DFT results

When VBe8Sn3Si4P16 (space group I-4) is calculated with HSEsol, the magnetic moment per formula unit is 0.00 μB. We ran r²SCANh on Tl2P2S6 (space group Immm) and found that its net moment is 0.00 μB/formula unit. When Pd3Hg2 (space group I4/mmm) is calculated with r²SCAN+rVV10, the total spin moment is 0.00 μB/formula unit. We ran BEEF-vdW on W2ReB2C (space group Cmmm) and found that its magnetic moment per formula unit is 0.00 μB. When xenotime-type dysprosium arsenate is calculated with TASK (remark: other calculations of this phase find no net moment), the net magnetic moment is 5.00 μB/formula unit. When hexagonal tungsten carbide is calculated with PBEsol, the total magnetic moment per formula unit is 0.00 μB. We ran LDA on Mn2CrIr2CuGa2 (space group P-4m2) (remark: doubtful; another spin order may be lower) and found that its magnetic moment is 4.80 μB per formula unit. When TiTaO4 (space group P4/mmm) is calculated with r²SCAN (remark: another spin order may be lower), the total spin moment per formula unit is 1.01 μB. When NaCa7Cu6O12Cl4 (space group Amm2) is calculated with r²SCAN+rVV10, the net magnetic moment per f.u. is 0.09 Bohr magnetons. When Ba8Zr3Sb4O24 (space group I4/mmm) is calculated with HSE06, the net moment is 0.00 μB/formula unit. We ran r²SCAN on hafnium tetrafluoride (space group I4/mmm) and found that its magnetic moment is 0.00 μB per formula unit. We ran PBEsol on CaAu2Si2 (space group I4/mmm) and found that its total magnetic moment per formula unit is 0.00 μB. When neptunium arsenide (space group Fm-3m) is calculated with HSE06, the magnetic moment is 3.82 μB/formula unit. We ran r²SCAN+rVV10 on aluminum vanadate (space group Cmcm) and found that its total magnetic moment is 0.00 μB/formula unit. When Cu3O2(O2) (space group C2/c) is calculated with r²SCAN+U+rVV10, the net magnetic moment is 0.00 μB per formula unit. When Li2CrOF5 (space group Cm) is calculated with vdW-DF-cx (remark: another spin order may be lower), the net magnetic moment per f.u. is 1.00 Bohr magnetons. We ran r²SCAN on Fe2CoNi (space group P4/mmm) and found that its magnetic moment per formula unit is 8.68 μB. When Sr(ClO4)2 (space group P4/nnc) is calculated with r²SCAN+rVV10, the total magnetic moment is 0.00 μB per formula unit. We ran r²SCAN on Ti4VN5 (space group I4/m) and found that its net magnetic moment is 0.00 μB/formula unit. When BaTiMnAs2O (space group Pmmm) is calculated with HSE06 (remark: another spin order may be lower), the total spin moment is 4.67 μB per formula unit. We ran r²SCAN on ZnIn2GeN4 (space group I-4) and found that its total spin moment is 0.00 μB per formula unit. When BaCuGaP2 (space group Imma) is calculated with HSE06, the total magnetic moment is 0.00 μB/formula unit. When defect chalcopyrite manganese gallium selenide is calculated with r²SCAN+rVV10, the total magnetic moment is 0.00 μB/formula unit. When YCr2Ge2 (space group I4/mmm) is calculated with SCAN, the total magnetic moment is 0.00 μB per formula unit. We ran r²SCAN+U on CuGaCrO4 (space group P4122) and found that its net magnetic moment is 0.00 μB per formula unit. When Hf9Zr5Ge2O32 (space group P1) is calculated with HSE06, the magnetic moment per formula unit is 0.00 μB. We ran r²SCAN on CaMn5As4 (space group P-3m1) and found that its magnetic moment is 0.00 μB per formula unit. We ran r²SCAN+rVV10 on T2-MgAl2C2 and found that its magnetic moment is 0.00 μB/formula unit. When Hf2Fe17 (space group P63/mmc) is calculated with r²SCAN, the magnetic moment per formula unit is 42.11 μB. We ran r²SCAN on Na2MnFeO3 (space group P212121) (remark: another spin order may be lower) and found that its net moment is 0.99 μB/formula unit. When PuPt (space group Pm-3m) is calculated with r²SCAN (remark: another spin order may be lower), the net moment is 5.54 μB/formula unit. When double perovskite strontium magnesium molybdate (space group I4/m) is calculated with r²SCAN+U, the total magnetic moment per formula unit is 0.00 μB.